crystal & functional & remark & result \\
\hline
P63/mmc LiO(11-20) on F-43m CdSe(110) & r²SCAN+rVV10 & - & work of separation W_sep 0.605 J/m2; minimum interfacial distance 2.30 Å; interface dipole potential -1.20 eV \\
Pm3̄n V₃Sn(111) grown on R3̄m CsICl₂(011̄2) & r²SCAN+rVV10 & this method failed a lab check: work of separation & work of separation W_sep 2.21 J/m2 \\
F4̄3m ZnSe(100) grown on I4/mmm Sr₃Ti₂O₇(001) & r²SCAN+rVV10 & - & work of separation W_sep 1.06 J/m2; minimum interfacial distance 1.93 Å; interface dipole potential 2.56 eV \\
Pt(111) on S-ended Ti2SC(0001) (211 MAX structure) & r²SCAN+rVV10 & this method failed its lab check & work of separation W_sep 1.90 J/m2; work of adhesion (lesser of the work of separation and twice the metal surface energy) 1.90 J/m2; wetting angle 95 degrees \\
Fm3̄m Pt(111) grown on P6₃/mmc WSe₂(0001) & r²SCAN+rVV10 & this method failed a lab check: work of separation & work of separation W_sep 1.04 J/m2 \\
P-3m1 Ge2Sb2Te5(0001) on C2/c GdNbO4(010) & r²SCAN+rVV10 & - & work of separation W_sep 0.346 J/m2; minimum interfacial distance 3.14 Å; interface dipole potential -0.190 eV \\
P63/mcm Zr5Ge3(10-10) on I-42d CdGeAs2(110) & r²SCAN+rVV10 & this method failed a lab check: work of separation & work of separation W_sep 2.53 J/m2 \\
Fe(110)/Ni₂B(112) & r²SCAN+rVV10 & - & work of separation W_sep 4.24 J/m2; work of adhesion (lesser of the work of separation and twice the metal surface energy) 4.24 J/m2; wetting angle 60 degrees; vertical distance across the interface 0.75 Å \\
I4/mcm Pt₃Ge(101) grown on Fd3̄m ScNi₂(111) & r²SCAN+rVV10 & - & work of separation W_sep 4.30 J/m2; minimum interfacial distance 2.35 Å; work function of Pt₃Ge minus that of ScNi₂ 1.61 eV \\
R3̄c Zr₃O(112̄3) grown on Fm3̄m TaC(100) & r²SCAN+rVV10 & - & work of separation W_sep 3.72 J/m2; minimum interfacial distance 2.24 Å; work function of Zr₃O minus that of TaC 0.18 eV \\
Tl(0001)/W-ended W₂B(001) & r²SCAN+rVV10 & - & work of separation W_sep 2.07 J/m2; work of adhesion (lesser of the work of separation and twice the metal surface energy) 0.94 J/m2; wetting angle 0 degrees; vertical distance across the interface 2.52 Å \\
I4̄2d CuBSe₂(101) grown on Pnma BaCO₃(101) & r²SCAN+rVV10 & - & work of separation W_sep 0.60 J/m2; minimum interfacial distance 1.99 Å; interface dipole potential 1.61 eV \\
I4̄ ZnGa₂Se₄(100) grown on P6₃mc GaN(112̄0) & r²SCAN+rVV10 & - & work of separation W_sep 0.406 J/m2; minimum interfacial distance 2.56 Å; interface dipole potential -0.819 eV \\
Pnma PtSi(011) grown on Cmcm BaPd(010) & r²SCAN+rVV10 & - & work of separation W_sep 1.85 J/m2; minimum interfacial distance 2.33 Å; work function of PtSi minus that of BaPd 2.87 eV \\
Pnma BaCu2Se2(100) on P-4m2 Si3Ge(210) [diamond structure (310)] & r²SCAN+rVV10 & - & work of separation W_sep 1.53 J/m2; minimum interfacial distance 2.26 Å; interface dipole potential 0.0241 eV \\
P6₃/mmc MoTe₂(0001) grown on Immm Na₂PtO₂(011) & r²SCAN+rVV10 & - & work of separation W_sep 0.443 J/m2; minimum interfacial distance 3.14 Å; interface dipole potential 1.90 eV \\